DFT results

hybrid DFT (HSE06) run on La2MgO4 [Cmce], (001) surface, terminated by half a layer of O over O, from the bulk band edges finished: surface electron affinity = 2.02 eV
DFT (r2SCAN) run on La2Ag3Au4 [Fmmm] finished: states at the Fermi level = 0.56 per eV per atom